Simulation summary

HfMoN2 (#187) | PET-OMat-S (machine-learned potential) | cell volume V 50.49 Å³ | number of formula units Z 1 | volume per atom 12.62 Å³
CaCu4Pt (#187) | revPBE | volume of the unit cell (Z = 1) 98.51 Å³